Simulation summary

Within the Boltzmann equation for a metal (r2SCAN, scaled by Ziman's formula, with PBEsol's spin-orbit correction), hexagonal HfTi2B6 (P6/mmm) (spin-orbit: if heavy) is found to have a phonon-limited electrical resistivity at 77 K from the Ziman formula of 0.30 μΩ-cm.
Within r2SCAN with HSE06 band edges, Mg on Cu's site in SrCu2GeS4 (P3221) (in the growth that favours it most) (remark: further charges may be stable) is found to have a formation energy for EF in the middle of the band gap of 1.09 eV.
Within r2SCAN+rVV10 with HSE06 band edges, a PbI2/In2Se3-tet van der Waals heterostructure (remark: this method failed a lab check: barrier for holes) is found to have a ΔEv (In2Se3-tet relative to PbI2) of 1.31 eV.
trigonal LuHBrI (P-3m1) was studied in MS-B86bl (remark: doubtful: it includes the strain energy of another functional's geometry), where its formation energy from the elements equals -1.23 eV per atom.
Within DFT (PBEsol), double perovskite Sr2AlTaO6 (Fm-3m) is found to have a minimum optical phonon frequency ω_min at the Γ point (imaginary modes negative) of -55.41 cm-1.
Within r2SCAN meta-GGA, tetragonal Sr2IrPd3Sn4 (P-4m2) is found to have a bulk resistivity times mean free path along the axis where the product is largest of 52.0 ×10⁻¹⁶ Ω m².
Mg2TiCd (P4/mmm) was studied in AM05 (remark: not the ground state), where its magnetization M equals 0.00 μB/atom.
monoclinic Na2Cu2CrTe4 (C2/m) was studied in r2SCAN meta-GGA, where its N(EF) including spin-orbit coupling equals 0.28 per eV per atom.